First-principles data

| Compound | Symmetry | System | Method | Remark | Result | measured |
|---|---|---|---|---|---|---|
| rhombohedral chromic sulfide | - | temperature: 300 | HSE | without scattering by spins | κL along the highest-κL direction (BTE, HSE06, 300 K) 19.06 W m⁻¹ K⁻¹; average isotopically pure lattice thermal conductivity at room temperature (BTE, HSE06) 17.47 W m⁻¹ K⁻¹; a-axis lattice thermal conductivity at room temperature (BTE, HSE06) 19.06 W m⁻¹ K⁻¹; κph,b (300 K, HSE06 BTE) 19.06 W m⁻¹ K⁻¹; c-axis lattice thermal conductivity at room temperature from the Boltzmann transport equation with HSE06 13.48 W m⁻¹ K⁻¹ | Cr2S3 (phase not stated): thermal conductivity = 2.43 W/(m K) |
| ZnGa4P4S | R3m | temperature: 300 | HSE | - | κL along the highest-κL direction (BTE, HSE06, 300 K) 36.84 W m⁻¹ K⁻¹; average isotopically pure lattice thermal conductivity at room temperature (BTE, HSE06) 37.12 W m⁻¹ K⁻¹; relative contribution of four-phonon processes to the scattering of heat-carrying modes at room temperature, from the Boltzmann transport equation with HSE06 10.1 %; mean free path above which phonons carry half of the heat at room temperature (Boltzmann transport, HSE06) 473.1 nm; a-axis lattice thermal conductivity at room temperature (BTE, HSE06) 36.84 W m⁻¹ K⁻¹; κph,b (300 K, HSE06 BTE) 36.84 W m⁻¹ K⁻¹ | - |
| Al4SiO8 | C2/m | - | HSE | - | κL along the highest-κL direction (BTE, HSE06, 300 K) 42.67 W m⁻¹ K⁻¹ | - |
| tetragonal Na2ZnSnS4 | - | temperature: 300 | HSE | - | κL along the highest-κL direction (BTE, HSE06, 300 K) 2.30 W m⁻¹ K⁻¹; average isotopically pure lattice thermal conductivity at room temperature (BTE, HSE06) 2.21 W m⁻¹ K⁻¹; relative contribution of four-phonon processes to the scattering of heat-carrying modes at room temperature, from the Boltzmann transport equation with HSE06 14.9 %; mean free path above which phonons carry half of the heat at room temperature (Boltzmann transport, HSE06) 25.9 nm; a-axis lattice thermal conductivity at room temperature (BTE, HSE06) 2.30 W m⁻¹ K⁻¹; κph,b (300 K, HSE06 BTE) 2.30 W m⁻¹ K⁻¹ | - |
| ZrSn2O6 | Pca21 | - | HSE | - | κL along the highest-κL direction (BTE, HSE06, 300 K) 14.17 W m⁻¹ K⁻¹ | - |
| AlGeO3 | P-31m | temperature: 300 | HSE | - | κL along the highest-κL direction (BTE, HSE06, 300 K) 50.28 W m⁻¹ K⁻¹; average isotopically pure lattice thermal conductivity at room temperature (BTE, HSE06) 46.23 W m⁻¹ K⁻¹; relative contribution of four-phonon processes to the scattering of heat-carrying modes at room temperature, from the Boltzmann transport equation with HSE06 1.8 %; mean free path above which phonons carry half of the heat at room temperature (Boltzmann transport, HSE06) 218.6 nm; a-axis lattice thermal conductivity at room temperature (BTE, HSE06) 50.28 W m⁻¹ K⁻¹; κph,b (300 K, HSE06 BTE) 50.28 W m⁻¹ K⁻¹ | - |
| zinc blende gallium monophosphide | - | - | HSE | - | κL along the highest-κL direction (BTE, HSE06, 300 K) 106.43 W m⁻¹ K⁻¹; HSE06 gain in phonon thermal conductivity at room temperature on removing isotope scattering 11.2 % | - |
| HgGa2SiAs4 | I-42m | temperature: 300, grain: 50 | HSE | - | κL along the highest-κL direction (BTE, HSE06, 300 K) 8.75 W m⁻¹ K⁻¹; average isotopically pure lattice thermal conductivity at room temperature (BTE, HSE06) 8.43 W m⁻¹ K⁻¹; relative contribution of four-phonon processes to the scattering of heat-carrying modes at room temperature, from the Boltzmann transport equation with HSE06 14.9 %; mean free path above which phonons carry half of the heat at room temperature (Boltzmann transport, HSE06) 130.8 nm; a-axis lattice thermal conductivity at room temperature (BTE, HSE06) 8.75 W m⁻¹ K⁻¹; κph,b (300 K, HSE06 BTE) 8.75 W m⁻¹ K⁻¹ | - |